Computed values

Calculations on O6 Sn3 W1 in P6$_3$ with r²SCAN+rVV10 yield a G of 15 GPa and a Young's modulus (Y) of 40 GPa.
With r²SCAN+rVV10, we obtain for Ge1 S1 Se1 in Pmm2 a G of 14 GPa and a Young's modulus (Y) of 36 GPa.
Calculations on Bi3 N1 Sr5 in P6$_3$/mcm with r²SCAN+rVV10 yield a G of 25 GPa and a Young's modulus (Y) of 61 GPa.
Calculations on Cd6SnSe8 in F-43m with r²SCAN+rVV10 yield a G of 13 GPa and a Young's modulus (Y) of 36 GPa.
With r²SCAN, we obtain for CaBe2Ge2-type YIr$_2$Si$_2$ a G of 70.9 GPa, a Young's modulus (Y) of 190 GPa, a Poisson's ratio (μ) of 0.34, a crystallographic density D$_x$ of 10.6 g/cm^3, a B of 194 GPa and a universal anisotropy index A^U of 0.02.
With r²SCAN, we obtain for Hf1 In3 Ir2 Y2 in Amm2 a G of 41.6 GPa, a Young's modulus (Y) of 110 GPa, a Poisson's ratio (μ) of 0.32, a crystallographic density D$_x$ of 10.3 g/cm^3, a B of 99.7 GPa and a universal anisotropy index A^U of 0.89.
With r²SCAN+U, we obtain for phosphophyllite (Zn$_2$Fe(PO$_4$)$_2$·4H$_2$O) a G of 24.9 GPa, a Young's modulus (Y) of 65.1 GPa, a Poisson's ratio (μ) of 0.31, a crystallographic density D$_x$ of 3.15 g/cm^3, a B of 56.4 GPa and a universal anisotropy index A^U of 0.38. Measurements on it find a density of 3.1 g/cm³ (phosphophyllite).
With r²SCAN, we obtain for Al1 La2 Mn1 Si2 in P-3m1 a G of 51 GPa and a Young's modulus (Y) of 124 GPa.
Calculations on SrCaTi2O6 in Cmcm with r²SCAN yield a G of 110 GPa and a Young's modulus (Y) of 276 GPa.
Calculations on Ni6 Sc1 Si4 in P-6m2 with r²SCAN yield a G of 79 GPa and a Young's modulus (Y) of 207 GPa.
Calculations on TiMoMn4 in F-43m with r²SCAN yield a G of 82.6 GPa, a Young's modulus (Y) of 195 GPa, a Poisson's ratio (μ) of 0.18, a crystallographic density D$_x$ of 7.21 g/cm^3, a B of 102 GPa and a universal anisotropy index A^U of 0.00.
Calculations on C2 Ti1 Zr2 in C2/m with r²SCAN yield a G of 120 GPa and a Young's modulus (Y) of 293 GPa.
Calculations on Bi1 In2 La1 Se4 in P2/m with r²SCAN+rVV10 yield a G of 19.4 GPa, a Young's modulus (Y) of 49.9 GPa, a Poisson's ratio (μ) of 0.29, a crystallographic density D$_x$ of 6.20 g/cm^3, a B of 38.9 GPa and a universal anisotropy index A^U of 1.9.
With r²SCAN, we obtain for VMo2CoP4 in P-3m1 a G of 130 GPa, a Young's modulus (Y) of 317 GPa, a Poisson's ratio (μ) of 0.22, a crystallographic density D$_x$ of 6.51 g/cm^3, a B of 181 GPa and a universal anisotropy index A^U of 0.48.
Calculations on BiInS2 in P21/m with r²SCAN+rVV10 yield a G of 16 GPa and a Young's modulus (Y) of 43 GPa.
With r²SCAN, we obtain for Ca1 Mg14 Y1 in P-6m2 a G of 9.1 GPa, a Young's modulus (Y) of 25.3 GPa, a Poisson's ratio (μ) of 0.39, a crystallographic density D$_x$ of 1.98 g/cm^3, a B of 36.9 GPa and a universal anisotropy index A^U of 16.
With LDA, we obtain for Au1 Bi2 Ni1 in P-3m1 a G of 30 GPa and a Young's modulus (Y) of 83 GPa.
Calculations on YAgTe2 in P3m1 with r²SCAN+rVV10 yield a G of 12.7 GPa, a Young's modulus (Y) of 35.1 GPa, a Poisson's ratio (μ) of 0.38, a crystallographic density D$_x$ of 5.99 g/cm^3, a B of 49.3 GPa and a universal anisotropy index A^U of 1.0. When it is measured, the density is 6.6 g/cm³ (trigonal, CuScS2 type, X-ray).
Calculations on In1 Mg2 Pd3 Y3 in Amm2 with r²SCAN yield a G of 24.8 GPa, a Young's modulus (Y) of 67.7 GPa, a Poisson's ratio (μ) of 0.36, a crystallographic density D$_x$ of 6.37 g/cm^3, a B of 81.6 GPa and a universal anisotropy index A^U of 0.74.
Calculations on YZr9O20 in P1 with r²SCAN yield a G of 61.6 GPa, a Young's modulus (Y) of 165 GPa, a Poisson's ratio (μ) of 0.34, a crystallographic density D$_x$ of 5.90 g/cm^3, a B of 152 GPa and a universal anisotropy index A^U of 4.3.
Calculations on MgMnO$_3$ ilmenite with r²SCAN+rVV10 yield a G of 103 GPa and a Young's modulus (Y) of 262 GPa.
With r²SCAN+rVV10, we obtain for Bi2 Sc3 Te1 in P-62m a G of 40 GPa and a Young's modulus (Y) of 101 GPa.
Calculations on Pd$_4$S (tetrapalladium sulfide) in P-42$_1$c with r²SCAN yield a G of 39 GPa and a Young's modulus (Y) of 108 GPa.
Calculations on Ag1 Au3 Y2 in P4mm with r²SCAN yield a G of 35.9 GPa, a Young's modulus (Y) of 96.1 GPa, a Poisson's ratio (μ) of 0.34, a crystallographic density D$_x$ of 11.6 g/cm^3, a B of 97.7 GPa and a universal anisotropy index A^U of 1.1.